compound	space group	theory	electronic density of states at the Fermi level N(EF) [per eV per atom]
Ga12Pt6Sr	R-3m	r²SCAN	0.16
Ti4Sc2Ge3C3	C2/c	r²SCAN	0.36
In3AgPd2Y3	P-62m	r²SCAN	0.51
Fe8CrSc3	R3m	r²SCAN	0.79
Mg4Ir3Zn	I4/mmm	r²SCAN	0.25
PtCo2Ti2	Cmcm	r²SCAN	0.42
Al5Se8	F-43m	r²SCAN	0.61
Pt2RhHf	P4/mmm	r²SCAN	0.72
PuCsSF2	Cmcm	r²SCAN	0.022
Cu2AgSe2	P-3m1	r2SCAN+rVV10	0.49
SnIrLu	P-62m	r²SCAN	0.56
La2Pd3AuZn4	P-4m2	r²SCAN	0.55